CaLaNi4Ge2 in P-6m2 was studied in r2SCAN, where its imaginary part of the interband dielectric function at 0.5 eV equals 32, its imaginary part of the interband dielectric function at 0.75 eV equals 27, its imaginary part of the interband dielectric function at 1 eV equals 20, its imaginary part of the interband dielectric function at 1.25 eV equals 16, its imaginary part of the interband dielectric function at 1.5 eV equals 13 and its imaginary part of the interband dielectric function at 2 eV equals 10.

Within r2SCAN, InAu<sub>3</sub>Cu<sub>2</sub> in Cmmm is found to have an imaginary part of the interband dielectric function at 0.5 eV of 61, an imaginary part of the interband dielectric function at 0.75 eV of 16, an imaginary part of the interband dielectric function at 1 eV of 14, an imaginary part of the interband dielectric function at 1.25 eV of 8.2, an imaginary part of the interband dielectric function at 1.5 eV of 4.8 and an imaginary part of the interband dielectric function at 2 eV of 7.0.

Ca3Pd20Si6 in Fm-3m was studied in r2SCAN, where its imaginary part of the interband dielectric function at 0.5 eV equals 38, its imaginary part of the interband dielectric function at 0.75 eV equals 30, its imaginary part of the interband dielectric function at 1 eV equals 35, its imaginary part of the interband dielectric function at 1.25 eV equals 31, its imaginary part of the interband dielectric function at 1.5 eV equals 29 and its imaginary part of the interband dielectric function at 2 eV equals 13.

Bi<sub>2</sub>In<sub>2</sub>Sr in Cmcm was studied in r2SCAN+rVV10, where its imaginary part of the interband dielectric function at 3 eV equals 14 and its imaginary part of the interband dielectric function at 5 eV equals 4.1.

Zn<sub>2</sub>Pd<sub>4</sub>MgY in R-3m was studied in r2SCAN, where its imaginary part of the interband dielectric function at 0.5 eV equals 55, its imaginary part of the interband dielectric function at 0.75 eV equals 38, its imaginary part of the interband dielectric function at 1 eV equals 31, its imaginary part of the interband dielectric function at 1.25 eV equals 19, its imaginary part of the interband dielectric function at 1.5 eV equals 14 and its imaginary part of the interband dielectric function at 2 eV equals 9.3.

Within r2SCAN, AlCu<sub>3</sub>Zr<sub>2</sub> in P6<sub>3</sub>/mmc is found to have an imaginary part of the interband dielectric function at 3 eV of 9.1 and an imaginary part of the interband dielectric function at 5 eV of 8.0.

Within r2SCAN, Ir<sub>2</sub>NbMg<sub>2</sub> in Cmmm is found to have an imaginary part of the interband dielectric function at 3 eV of 16 and an imaginary part of the interband dielectric function at 5 eV of 11.

AlGaAuCa in C2/m was studied in r2SCAN, where its imaginary part of the interband dielectric function at 3 eV equals 15 and its imaginary part of the interband dielectric function at 5 eV equals 5.2.

CuSBr in P-3m1 was studied in r2SCAN+rVV10, where its imaginary part of the interband dielectric function at 0.5 eV equals 34, its imaginary part of the interband dielectric function at 0.75 eV equals 33, its imaginary part of the interband dielectric function at 1 eV equals 46, its imaginary part of the interband dielectric function at 1.25 eV equals 17, its imaginary part of the interband dielectric function at 1.5 eV equals 5.0 and its imaginary part of the interband dielectric function at 2 eV equals 0.84.

Within r2SCAN, ZnLaGe in P6<sub>3</sub>/mmc is found to have an imaginary part of the interband dielectric function at 0.5 eV of 3.7, an imaginary part of the interband dielectric function at 0.75 eV of 39, an imaginary part of the interband dielectric function at 1 eV of 14, an imaginary part of the interband dielectric function at 1.25 eV of 14, an imaginary part of the interband dielectric function at 1.5 eV of 22 and an imaginary part of the interband dielectric function at 2 eV of 20.

Within r2SCAN+rVV10, Hg3NbF6 in P-31m is found to have an imaginary part of the interband dielectric function at 3 eV of 0.32 and an imaginary part of the interband dielectric function at 5 eV of 0.53.

Within r2SCAN, Pt5AgP in P4/mmm is found to have an imaginary part of the interband dielectric function at 0.5 eV of 90, an imaginary part of the interband dielectric function at 0.75 eV of 44, an imaginary part of the interband dielectric function at 1 eV of 32, an imaginary part of the interband dielectric function at 1.25 eV of 26, an imaginary part of the interband dielectric function at 1.5 eV of 30 and an imaginary part of the interband dielectric function at 2 eV of 24.

Within r2SCAN, Zn<sub>3</sub>Nb<sub>3</sub>C in Fd-3m is found to have an imaginary part of the interband dielectric function at 3 eV of 16 and an imaginary part of the interband dielectric function at 5 eV of 9.4.

Within r2SCAN, Al<sub>4</sub>Au<sub>3</sub>Cu<sub>4</sub> in I4/mmm is found to have an imaginary part of the interband dielectric function at 3 eV of 14 and an imaginary part of the interband dielectric function at 5 eV of 5.4.

Within r2SCAN, Pd<sub>2</sub>CaSrP<sub>2</sub> in P-3m1 is found to have an imaginary part of the interband dielectric function at 0.5 eV of 0.47, an imaginary part of the interband dielectric function at 0.75 eV of 5.9, an imaginary part of the interband dielectric function at 1 eV of 21, an imaginary part of the interband dielectric function at 1.25 eV of 5.4, an imaginary part of the interband dielectric function at 1.5 eV of 2.9 and an imaginary part of the interband dielectric function at 2 eV of 11.

Within r2SCAN, WLa<sub>3</sub>C<sub>3</sub> in Cmcm is found to have an imaginary part of the interband dielectric function at 3 eV of 9.6 and an imaginary part of the interband dielectric function at 5 eV of 6.7.

Within r2SCAN, TlNd in Pm-3m is found to have an imaginary part of the interband dielectric function at 3 eV of 10 and an imaginary part of the interband dielectric function at 5 eV of 10.

SrYPd2Al4 in Amm2 was studied in r2SCAN, where its imaginary part of the interband dielectric function at 0.5 eV equals 77, its imaginary part of the interband dielectric function at 0.75 eV equals 38, its imaginary part of the interband dielectric function at 1 eV equals 23, its imaginary part of the interband dielectric function at 1.25 eV equals 22, its imaginary part of the interband dielectric function at 1.5 eV equals 17 and its imaginary part of the interband dielectric function at 2 eV equals 15.

Ga<sub>5</sub>In<sub>4</sub> in I4/mmm was studied in r2SCAN, where its imaginary part of the interband dielectric function at 3 eV equals 4.8 and its imaginary part of the interband dielectric function at 5 eV equals 1.1.

Zn<sub>5</sub>Cu<sub>2</sub>La in Immm was studied in r2SCAN, where its imaginary part of the interband dielectric function at 0.5 eV equals 92, its imaginary part of the interband dielectric function at 0.75 eV equals 62, its imaginary part of the interband dielectric function at 1 eV equals 50, its imaginary part of the interband dielectric function at 1.25 eV equals 33, its imaginary part of the interband dielectric function at 1.5 eV equals 26 and its imaginary part of the interband dielectric function at 2 eV equals 15.

PaCuTlS<sub>4</sub> in P2<sub>1</sub>/m was studied in r2SCAN, where its imaginary part of the interband dielectric function at 0.5 eV equals 0.00, its imaginary part of the interband dielectric function at 0.75 eV equals 0.70, its imaginary part of the interband dielectric function at 1 eV equals 3.0, its imaginary part of the interband dielectric function at 1.25 eV equals 2.9, its imaginary part of the interband dielectric function at 1.5 eV equals 5.6 and its imaginary part of the interband dielectric function at 2 eV equals 11.

Within r2SCAN, Ti8C2N in C2/m is found to have an imaginary part of the interband dielectric function at 0.5 eV of 55, an imaginary part of the interband dielectric function at 0.75 eV of 38, an imaginary part of the interband dielectric function at 1 eV of 34, an imaginary part of the interband dielectric function at 1.25 eV of 24, an imaginary part of the interband dielectric function at 1.5 eV of 20 and an imaginary part of the interband dielectric function at 2 eV of 19.

Ga<sub>2</sub>ZnAu in P2<sub>1</sub>/m was studied in r2SCAN, where its imaginary part of the interband dielectric function at 3 eV equals 14 and its imaginary part of the interband dielectric function at 5 eV equals 3.6.

Sr2Pd5As4 in Fmmm was studied in r2SCAN, where its imaginary part of the interband dielectric function at 0.5 eV equals 42, its imaginary part of the interband dielectric function at 0.75 eV equals 38, its imaginary part of the interband dielectric function at 1 eV equals 35, its imaginary part of the interband dielectric function at 1.25 eV equals 28, its imaginary part of the interband dielectric function at 1.5 eV equals 18 and its imaginary part of the interband dielectric function at 2 eV equals 14.

Within r2SCAN, Sn<sub>3</sub>CoMg in C2/m is found to have an imaginary part of the interband dielectric function at 3 eV of 24 and an imaginary part of the interband dielectric function at 5 eV of 5.9.

Within r2SCAN, Ga<sub>3</sub>NiZr<sub>4</sub> in Pmm2 is found to have an imaginary part of the interband dielectric function at 0.5 eV of 81, an imaginary part of the interband dielectric function at 0.75 eV of 59, an imaginary part of the interband dielectric function at 1 eV of 36, an imaginary part of the interband dielectric function at 1.25 eV of 21, an imaginary part of the interband dielectric function at 1.5 eV of 21 and an imaginary part of the interband dielectric function at 2 eV of 14.

LaCu2ZnGa in I-4m2 was studied in r2SCAN, where its imaginary part of the interband dielectric function at 0.5 eV equals 96, its imaginary part of the interband dielectric function at 0.75 eV equals 66, its imaginary part of the interband dielectric function at 1 eV equals 40, its imaginary part of the interband dielectric function at 1.25 eV equals 31, its imaginary part of the interband dielectric function at 1.5 eV equals 22 and its imaginary part of the interband dielectric function at 2 eV equals 15.

Within r2SCAN+rVV10, Bi<sub>3</sub>Pd<sub>2</sub>Ca<sub>2</sub> in C2/m is found to have an imaginary part of the interband dielectric function at 3 eV of 11 and an imaginary part of the interband dielectric function at 5 eV of 6.7.

Within r2SCAN, Fe2NiGaN in P4/mmm is found to have an imaginary part of the interband dielectric function at 3 eV of 15 and an imaginary part of the interband dielectric function at 5 eV of 11.

Within r2SCAN, NiCeP<sub>2</sub> in I-4m2 is found to have an imaginary part of the interband dielectric function at 3 eV of 11 and an imaginary part of the interband dielectric function at 5 eV of 8.8.

YPdAs in P63/mmc was studied in r2SCAN, where its imaginary part of the interband dielectric function at 0.5 eV equals 18, its imaginary part of the interband dielectric function at 0.75 eV equals 4.0, its imaginary part of the interband dielectric function at 1 eV equals 2.5, its imaginary part of the interband dielectric function at 1.25 eV equals 20, its imaginary part of the interband dielectric function at 1.5 eV equals 24 and its imaginary part of the interband dielectric function at 2 eV equals 19.

Y<sub>2</sub>SeS in R3m was studied in r2SCAN, where its imaginary part of the interband dielectric function at 0.5 eV equals 32, its imaginary part of the interband dielectric function at 0.75 eV equals 46, its imaginary part of the interband dielectric function at 1 eV equals 37, its imaginary part of the interband dielectric function at 1.25 eV equals 24, its imaginary part of the interband dielectric function at 1.5 eV equals 19 and its imaginary part of the interband dielectric function at 2 eV equals 11.